Calculations on ScNbFe$_{3}$Co (space group R3m) with revTPSS yield a ρ of 7.84 g/cm³ and a density of states at the Fermi energy of 0.76 per eV per atom. Calculations on CaAu2Bi2 (space group P21/m) with r2SCAN+rVV10 yield a hyperbolic window width of 0.00 eV and an average imaginary part of the interband relative permittivity (800–2500 nm) of 37. Calculations on rhombohedral trimethylindium (C$_{3}$H$_{9}$In) with r2SCAN+rVV10 yield an energy offset between the first and second valence bands of 0.00 eV. Calculations on FeNi$_{3}$GaGe$_{3}$ (space group Pm) with GGA-PBEsol yield a shear modulus of 60 GPa and a Young's modulus E of 160 GPa. With r²SCAN, we obtain for a neutral Sn vacancy (9-fold site) in LaRhSn3 (space group I4mm) (25-atom cell, from the pure elements) a formation enthalpy of 1.62 eV. Calculations on WAlSi (space group Fdd2) with r²SCAN yield a mean W Bader volume of 20.6 Å3, a mean Al Bader volume of 5.5 Å3 and a mean Si Bader volume of 16.4 Å3. With PET-OMAD-S (machine-learned potential), we obtain for CaAg$_{2}$Au$_{3}$ (space group R3m) a Hill shear modulus of 35.34 GPa, a VRH Young's modulus of 95.15 GPa, a largest normal-mode wavenumber at the simulation cell's Brillouin-zone center of 235.3 1/cm, an energy relative to the composition-weighted average of CaAu$_{5}$ and CaAg$_{5}$ in their F$\bar{4}$3m forms of -51.88 meV/atom, a ν$_{H}$ of 0.346 and a longitudinal sound velocity v$_{l}$ (polycrystalline) of 3.510 km/s. Calculations on Ba$_{4}$Os$_{6}$O$_{18}$Cl (space group I23) with r²SCAN yield a magnitude of the Os spin magnetic moment with spin-orbit coupling of 0.53 μB. With MACE-MPA-0 (machine-learned potential), we obtain for SrCaHf$_{2}$O$_{6}$ (space group P4/mmm) a softest optical mode frequency at q = 0 (negative if unstable) of -134.6 1/cm. Calculations on AgBiP$_{2}$S$_{6}$ (space group P$\bar{1}$) with r2SCAN+rVV10 yield a compression modulus of 29 GPa. With r2SCAN+rVV10 with HSE06 band edges, we obtain for aluminum on the indium site (AlIn) in Cu$_{2}$InAlTe$_{4}$ (space group I$\bar{4}$) (growth conditions giving the lowest defect formation energy) an E$_{f}$(q = 0, E$_{F}$ = E$_{VBM}$) of 0.02 eV and an E$_{f}$(q = -2, E$_{F}$ = E$_{VBM}$) of 3.88 eV. Calculations on Tl4Y3BiS8 (space group R-3m) with r2SCAN+rVV10 shifted to the HSE06 gap yield a refractive index at 589 nm (E ⊥ c) of 3.13 and a real part of the refractive index for E ∥ c at 589 nm of 3.20.